Calculated properties

ZnBeS₂ in Pmn2₁, holes
functional: HSE06+SOC
thermopower S with 1e+18 carriers/cm³ at 900 K: 667 uV/K
thermopower S with 1e+19 carriers/cm³ at 900 K: 469 uV/K
thermopower S with 1e+20 carriers/cm³ at 900 K: 274 uV/K
thermopower S with 1e+21 carriers/cm³ at 900 K: 122 uV/K